DFT results

1. monoclinic LaCO (C2/m), oxygen diffusion via vacancies, ion charge: -2, path: the easiest that leads in all three directions: r2SCAN on a learned potential's paths activation energy for migration in all three dimensions 4.84 eV